First-principles data

BeCo2Ti (Fm-3m) / a learned potential, harmonic, at constant volume, without any electrons' part, on a structure that the potential relaxed and DFT didn't / harmonic heat capacity at 298 K by a learned potential 84.0 J/(mol K)
Fe-langasite TaFe3Sr3Si2O14 / a learned potential, harmonic, at constant volume, without any electrons' part, on a structure that the potential relaxed and DFT didn't / harmonic heat capacity at 298 K by a learned potential 419 J/(mol K)
Cu3PO4 (P-3m1) / a learned potential, harmonic, at constant volume, without any electrons' part, on a structure that the potential relaxed and DFT didn't / harmonic heat capacity at 298 K by a learned potential 148.0 J/(mol K)
MoIr2O7 (P21/c) / PET-MAD, harmonic, at constant volume, on a structure that the potential relaxed and DFT didn't / harmonic heat capacity at 298 K by a learned potential 180 J/(mol K)
Cu2GeTeS2 (Imm2) / a learned potential, harmonic, at constant volume, without any electrons' part, on a structure that the potential relaxed and DFT didn't / harmonic heat capacity at 298 K by a learned potential 137.4 J/(mol K)
NbN2 (C2/m) / PET-MAD, harmonic, at constant volume, on a structure that the potential relaxed and DFT didn't / harmonic heat capacity at 298 K by a learned potential 52.8 J/(mol K)
Cu2Ge2Te3 (P31) / PET-MAD, harmonic, at constant volume, on a structure that the potential relaxed and DFT didn't / harmonic heat capacity at 298 K by a learned potential 167.3 J/(mol K)
CuLaOTe (P4/nmm), element: Cu / a learned potential, harmonic, at constant volume, without any electrons' part, on a structure that the potential relaxed and DFT didn't / harmonic heat capacity at 298 K by a learned potential 91.6 J/(mol K)
SnNbF6 (P42/nmc) / PET-MAD, harmonic, at constant volume, on a structure that the potential relaxed and DFT didn't / harmonic heat capacity at 298 K by a learned potential 170.4 J/(mol K)
ZrGaSi2 (Cmcm) / PET-MAD, harmonic, at constant volume, on a structure that the potential relaxed and DFT didn't / harmonic heat capacity at 298 K by a learned potential 90.0 J/(mol K)
PbPdNd2 (P21/c) / PET-OMat, harmonic, at constant volume, on a structure that the potential relaxed and DFT didn't / harmonic heat capacity at 298 K by a learned potential 98.4 J/(mol K)
Al2Pd2La (P4/nmm) / a learned potential, harmonic, at constant volume, without any electrons' part, on a structure that the potential relaxed and DFT didn't / harmonic heat capacity at 298 K by a learned potential 117.0 J/(mol K)